Calculated properties

Calculations on BaSr2Sc6Zr6Sb6S3 (Immm, No. 71) with r²SCAN yield a bulk modulus of 76 GPa.

With r2SCAN+U, we obtain for Fe7Si4O16 (P1, No. 1) a largest atomic moment of 4.01 μB, a magnetisation of 0.08 T and a lead of parallel spins over the best other order of -40 meV per magnetic atom.

Calculations on LaAg5Te4 (Immm, No. 71) with r2SCAN+rVV10 yield an electron density of states mass of 0.056 m_e, an effective density of conduction states at 300 K of 3.3e+17 per cm³, a distance to the next conduction band of 0.85 eV, a hole mass of 0.21 m_e, a hole density of states mass of 0.50 m_e and an effective density of valence states at 300 K of 9e+18 per cm³.

With r2SCAN+rVV10, we obtain for C10H6BrNO2 (P-1, No. 2) a bulk modulus of 13 GPa.